Simulation summary

PuRhH3 [Pm-3m] by r2SCAN => nearest-neighbour bond length d(Rh–H) 1.86 Å, nearest-neighbour bond length d(Pu–H) 2.63 Å
intermetallic FeRh4Zn2In [P4/mmm] by r2SCAN => nearest-neighbour bond length d(Fe–Rh) 2.60 Å, nearest-neighbour bond length d(Rh–Zn) 2.60 Å, nearest-neighbour bond length d(Rh–In) 2.68 Å
POF [P21] by r2SCAN+rVV10 => nearest-neighbour bond length d(P–F) 1.59 Å, nearest-neighbour bond length d(P–O) 1.61 Å
TiMo11 [Cmmm] by r2SCAN => nearest-neighbour Mo–Mo distance 2.71 Å, nearest-neighbour bond length d(Ti–Mo) 2.73 Å
AgZn3InS5 (silver zinc indium sulfide) [P1] by r2SCAN => nearest-neighbour bond length d(Zn–S) 2.30 Å, nearest-neighbour bond length d(In–S) 2.45 Å, nearest-neighbour bond length d(Ag–S) 2.53 Å
CsNaF3 (cesium sodium fluoride) [C2/m] by r2SCAN => nearest-neighbour F–F distance 1.72 Å, nearest-neighbour bond length d(Na–F) 2.21 Å, nearest-neighbour bond length d(Cs–F) 2.94 Å
PHSeS [P1] by r2SCAN+rVV10 => nearest-neighbour bond length d(H–S) 1.35 Å, nearest-neighbour bond length d(P–S) 2.11 Å, nearest-neighbour bond length d(P–Se) 2.32 Å
C10H10N4O6 [Fdd2] by r2SCAN+rVV10 => nearest-neighbour bond length d(H–N) 1.06 Å, nearest-neighbour bond length d(C–H) 1.08 Å, nearest-neighbour bond length d(O–N) 1.25 Å, nearest-neighbour C–C distance 1.38 Å
Sc5Au2Sb (scandium gold antimonide) [I4/mcm] by r2SCAN => nearest-neighbour bond length d(Sc–Au) 2.81 Å, nearest-neighbour bond length d(Sc–Sb) 3.02 Å
intermetallic Zr4RuRh [P4/mmm] by r2SCAN => nearest-neighbour bond length d(Zr–Ru) 2.83 Å, nearest-neighbour bond length d(Zr–Rh) 2.84 Å
intermetallic La3Rh8Pt [R-3m] by r2SCAN => nearest-neighbour Rh–Rh distance 2.62 Å, nearest-neighbour bond length d(Rh–Pt) 2.76 Å, nearest-neighbour bond length d(La–Rh) 3.06 Å
VMnB2 (vanadium manganese boride) [Pnma] by r2SCAN => nearest-neighbour B–B distance 1.74 Å, nearest-neighbour bond length d(Mn–B) 2.03 Å, nearest-neighbour bond length d(V–B) 2.28 Å
C9H9BrO [P21/c] by r2SCAN+rVV10 => nearest-neighbour bond length d(H–O) 0.99 Å, nearest-neighbour bond length d(C–H) 1.08 Å, nearest-neighbour C–C distance 1.39 Å, nearest-neighbour bond length d(C–Br) 1.96 Å
Cs2CdBr3Cl [Immm] by r2SCAN+rVV10 => nearest-neighbour bond length d(Cd–Cl) 2.65 Å, nearest-neighbour bond length d(Cd–Br) 2.74 Å, nearest-neighbour bond length d(Cs–Br) 3.58 Å
CuCoCrO4 (copper cobalt chromium oxide) [P4122] by r2SCAN+U => nearest-neighbour bond length d(Co–O) 1.92 Å, nearest-neighbour bond length d(Cu–O) 1.93 Å, nearest-neighbour bond length d(Cr–O) 1.97 Å
Sr7Ir4O19 (strontium iridium oxide) [P-1] by r2SCAN => nearest-neighbour bond length d(Ir–O) 1.86 Å, nearest-neighbour bond length d(Sr–O) 2.45 Å